Computed values

* Zr(SO4)2 [Pnma], electrons: r2SCAN + SOC thermopower at room temperature for a doping level of 1e+18 cm⁻³ -676 μV/K, thermopower at room temperature for a doping level of 1e+19 cm⁻³ -478 μV/K, thermopower at room temperature for a doping level of 1e+20 cm⁻³ -280 μV/K, thermopower at room temperature for a doping level of 1e+21 cm⁻³ -91 μV/K
* SrMg2Ga2N4 [Cm, no. 8], n-type conduction: r2SCAN + SOC thermopower at room temperature for a doping level of 1e+18 cm⁻³ -303 μV/K, thermopower at room temperature for a doping level of 1e+19 cm⁻³ -128 μV/K, thermopower at room temperature for a doping level of 1e+20 cm⁻³ -34 μV/K
* rock-salt BaTe [Fm-3m], electrons: HSE06 + SOC thermopower at room temperature for a doping level of 1e+18 cm⁻³ -484 μV/K, thermopower at room temperature for a doping level of 1e+19 cm⁻³ -289 μV/K, thermopower at room temperature for a doping level of 1e+20 cm⁻³ -117 μV/K, thermopower at room temperature for a doping level of 1e+21 cm⁻³ -29 μV/K
* NaErS2 [R-3m], holes: HSE06 hybrid DFT thermopower at room temperature for a doping level of 1e+18 cm⁻³ 572 μV/K, thermopower at room temperature for a doping level of 1e+19 cm⁻³ 375 μV/K, thermopower at room temperature for a doping level of 1e+20 cm⁻³ 194 μV/K, thermopower at room temperature for a doping level of 1e+21 cm⁻³ 84 μV/K
* AgZn2InS4 [I-42m, no. 121], holes: HSE06 + SOC thermopower at room temperature for a doping level of 1e+18 cm⁻³ 565 μV/K, thermopower at room temperature for a doping level of 1e+19 cm⁻³ 368 μV/K, thermopower at room temperature for a doping level of 1e+20 cm⁻³ 186 μV/K, thermopower at room temperature for a doping level of 1e+21 cm⁻³ 76 μV/K
* ordered CuBSe0.5S1.5 [C2, no. 5], holes: r2SCAN + SOC thermopower at room temperature for a doping level of 1e+18 cm⁻³ 488 μV/K, thermopower at room temperature for a doping level of 1e+19 cm⁻³ 296 μV/K, thermopower at room temperature for a doping level of 1e+20 cm⁻³ 146 μV/K, thermopower at room temperature for a doping level of 1e+21 cm⁻³ 78 μV/K
* Bi2MgHfO6 [R3, no. 146], holes: HSE06 + SOC thermopower at room temperature for a doping level of 1e+18 cm⁻³ 779 μV/K, thermopower at room temperature for a doping level of 1e+19 cm⁻³ 581 μV/K, thermopower at room temperature for a doping level of 1e+20 cm⁻³ 383 μV/K, thermopower at room temperature for a doping level of 1e+21 cm⁻³ 193 μV/K
* half-Heusler ScNiBi, n-type conduction: r2SCAN + SOC (remark: The undoped crystal's own electrons and holes change the coefficient by 10 μV/K or more up to 10¹⁹ per cm³ at 300 K, up to 10²⁰ at 600 K and up to 10²⁰ at 900 K, and the second set's often at heavier doping and lower temperature too. Those values, of which some even have their sign reversed, hang on the gap, and on giving electrons and holes the same relaxation time. HSE06 gives these bands a gap of 0.18 eV) thermopower at room temperature for a doping level of 1e+18 cm⁻³ -172 μV/K, thermopower at room temperature for a doping level of 1e+19 cm⁻³ -408 μV/K, thermopower at room temperature for a doping level of 1e+20 cm⁻³ -228 μV/K, thermopower at room temperature for a doping level of 1e+21 cm⁻³ -68 μV/K
* Be2(BO3)F [R-3c, no. 167], n-type conduction: r2SCAN + SOC thermopower at room temperature for a doping level of 1e+18 cm⁻³ -432 μV/K, thermopower at room temperature for a doping level of 1e+19 cm⁻³ -239 μV/K, thermopower at room temperature for a doping level of 1e+20 cm⁻³ -83 μV/K
* ordered Cs0.5Li0.5NH2 [P6_222, no. 180], holes: HSE06 + SOC (remark: The holes are so heavy that they may hop rather than move in bands, which the calculation assumes) thermopower at room temperature for a doping level of 1e+18 cm⁻³ 771 μV/K, thermopower at room temperature for a doping level of 1e+19 cm⁻³ 573 μV/K, thermopower at room temperature for a doping level of 1e+20 cm⁻³ 373 μV/K, thermopower at room temperature for a doping level of 1e+21 cm⁻³ 166 μV/K
* ZnScGaO4 [R3m, no. 160], n-type conduction: HSE06 + SOC thermopower at room temperature for a doping level of 1e+18 cm⁻³ -366 μV/K, thermopower at room temperature for a doping level of 1e+19 cm⁻³ -179 μV/K, thermopower at room temperature for a doping level of 1e+20 cm⁻³ -53 μV/K
* Sc2TeS2 [Immm, no. 71], n-type conduction: HSE06 + SOC thermopower at room temperature for a doping level of 1e+18 cm⁻³ -486 μV/K, thermopower at room temperature for a doping level of 1e+19 cm⁻³ -291 μV/K, thermopower at room temperature for a doping level of 1e+20 cm⁻³ -120 μV/K, thermopower at room temperature for a doping level of 1e+21 cm⁻³ -47 μV/K